First-principles data

Within r2SCAN+U, Hg3UTe2Br6 (C2/m) is found to have a calculated minimum direct band gap of 1.54 eV and a bandgap calculated with spin–orbit coupling (SOC) of 1.41 eV.

Within HSE06 hybrid DFT, K2MoI4O14 (C2/c) is found to have a calculated minimum direct band gap of 4.45 eV, a bandgap calculated with spin–orbit coupling (SOC) of 4.33 eV and a calculated minimum direct band gap with spin-orbit coupling of 4.42 eV.

Within HSE06 hybrid DFT, Mg3IO6 (R-3) is found to have a calculated minimum direct band gap of 2.79 eV, a bandgap calculated with spin–orbit coupling (SOC) of 2.39 eV and a calculated minimum direct band gap with spin-orbit coupling of 2.79 eV.

Within r2SCAN meta-GGA, SnMg2GeP4 (I-4) is found to have a calculated minimum direct band gap of 1.90 eV and a bandgap calculated with spin–orbit coupling (SOC) of 1.87 eV.

AmNaRb2I6 (R-3m) was studied in HSE06 hybrid DFT, where its calculated minimum direct band gap equals 1.81 eV.

indium vanadate (InVO4) (Cmcm) was studied in GW (G0W0 from r2SCAN), where its calculated minimum direct band gap equals 5.37 eV, its quasi-particle pole strength at the valence band top equals 0.75, its CBM quasiparticle weight Z equals 0.76, its bandgap calculated with spin–orbit coupling (SOC) equals 5.37 eV and its calculated minimum direct band gap with spin-orbit coupling equals 5.37 eV.

CaZnPF (P4/nmm) was studied in HSE06 hybrid DFT, where its calculated minimum direct band gap equals 2.10 eV and its bandgap calculated with spin–orbit coupling (SOC) equals 2.09 eV.

AcSbS3 (P212121) was studied in r2SCAN+rVV10, where its calculated minimum direct band gap equals 2.03 eV.

Within HSE06 hybrid DFT, AuFrS2 (Cmcm) is found to have a calculated minimum direct band gap of 2.41 eV, a bandgap calculated with spin–orbit coupling (SOC) of 2.07 eV and a calculated minimum direct band gap with spin-orbit coupling of 2.42 eV.

Sn5Se4S (R3m) was studied in HSE06 hybrid DFT, where its calculated minimum direct band gap equals 0.25 eV.

Ag2Li7As3 (Cc) was studied in HSE06 hybrid DFT, where its calculated minimum direct band gap equals 1.29 eV and its bandgap calculated with spin–orbit coupling (SOC) equals 1.22 eV.

C16H10O6 (P21/c) was studied in r2SCAN+rVV10, where its calculated minimum direct band gap equals 3.80 eV.

Within HSE06 hybrid DFT, C22H34CoN2O20Zn (P-1) is found to have a calculated minimum direct band gap of 4.32 eV.

Tl2CaCl4 (Pbca) was studied in r2SCAN+rVV10, where its calculated minimum direct band gap equals 4.43 eV and its bandgap calculated with spin–orbit coupling (SOC) equals 4.00 eV.

Cr2BaAsO10 (P-1) was studied in HSE06 hybrid DFT, where its calculated minimum direct band gap equals 4.12 eV and its bandgap calculated with spin–orbit coupling (SOC) equals 4.08 eV.

Within HSE06 hybrid DFT, Ga4EuBaO8 (Imm2) is found to have a calculated minimum direct band gap of 0.74 eV.

RuTiSr2O6 (I4/m) was studied in HSE06 hybrid DFT, where its calculated minimum direct band gap equals 1.47 eV.

CaBa2S3 (Immm) was studied in HSE06 hybrid DFT, where its calculated minimum direct band gap equals 3.21 eV and its bandgap calculated with spin–orbit coupling (SOC) equals 3.07 eV.

Within HSE06 hybrid DFT, Rb3MgBr5 (I4/mcm) is found to have a calculated minimum direct band gap of 5.07 eV and a bandgap calculated with spin–orbit coupling (SOC) of 4.85 eV.

RhZnF6 (P-31c) was studied in HSE06 hybrid DFT, where its calculated minimum direct band gap equals 2.28 eV.

Within HSE06 hybrid DFT, elpasolite InNaK2F6 is found to have a calculated minimum direct band gap of 7.75 eV and a bandgap calculated with spin–orbit coupling (SOC) of 7.72 eV.

Cs2CaI3Br (Immm) was studied in r2SCAN+rVV10, where its calculated minimum direct band gap equals 4.58 eV and its bandgap calculated with spin–orbit coupling (SOC) equals 4.28 eV.

Within revPBE+D3, zinc-blende AlP (F-43m) is found to have a calculated minimum direct band gap of 3.59 eV. As measured, AlP (F-43m) has a smallest direct gap of 3.62 eV.

PtAgF6 (C2/c) was studied in HSE06 hybrid DFT, where its calculated minimum direct band gap equals 1.62 eV and its bandgap calculated with spin–orbit coupling (SOC) equals 1.56 eV.